PBEsol+DMFT predicts that ordered Hf1.5Zr0.5Rh [P4/mmm] has a Sommerfeld constant of 5.421 mJ/(mol K²).

PBEsol+DMFT gives Ti2GaN [P63/mmc] (+0.8% uniaxial strain along [1-100]) a Sommerfeld constant of 5.440 mJ/(mol K²).

PBEsol+DMFT predicts that MgY2Rh2 [Immm] has a Sommerfeld constant of 7.095 mJ/(mol K²).

PBEsol+DMFT predicts that Cr5Ir [P4/mmm] has a Sommerfeld constant of 19.686 mJ/(mol K²).

PBEsol+DMFT predicts that HfPt2Ni [I4/mmm] has a Sommerfeld constant of 6.020 mJ/(mol K²).

PBEsol+DMFT predicts that CuO4SnZn2 [Imm2] (pressurized to 8 GPa) (remark: doubtful: the run may have ended in a false, metastable or unconverged electronic or spin state) has a Sommerfeld constant of 3.672 mJ/(mol K²).

PBEsol+DMFT predicts that NiOZr3 [Cmcm] (-0.75% (010) biaxial strain) has a Sommerfeld constant of 8.335 mJ/(mol K²).

PBEsol+DMFT gives Ta4Ti3W [P4/mmm] a Sommerfeld constant of 39.184 mJ/(mol K²).

PBEsol+DMFT gives Ba2RuRhGe2 [P-4m2] (-0.5% uniaxial strain along [100]) a Sommerfeld constant of 8.640 mJ/(mol K²).

PBEsol+DMFT predicts that CGaNbZr [P-6m2] (P-6m2 site ordering, fraction of unlike pairs = 0%) has a Sommerfeld constant of 3.304 mJ/(mol K²).

PBEsol+DMFT gives a (11-20)-oriented surface of Ni2SbSn [P-6m2] (t_film = 3.9 Å) a Sommerfeld constant of 4.012 mJ/(mol K²).

PBEsol+DMFT predicts that AlCo3 [Pm-3m] (+3% (001) biaxial strain) has a Sommerfeld constant of 40.80 mJ/(mol K²).

PBEsol+DMFT predicts that Nb2S6W [P-6m2] has a Sommerfeld constant of 14.868 mJ/(mol K²).

PBEsol+DMFT gives a (110)-oriented surface of CoIrSiTi [F-43m] (t_film = 4.2 Å) (remark: not the ground state) a Sommerfeld constant of 11.092 mJ/(mol K²).

PBEsol+DMFT predicts that CoN2Ti4Zn [Amm2] has a Sommerfeld constant of 16.288 mJ/(mol K²).

PBEsol+DMFT gives IrRu2Ti3 [I4/mmm] (-1.2% (001) biaxial strain) a Sommerfeld constant of 9.996 mJ/(mol K²).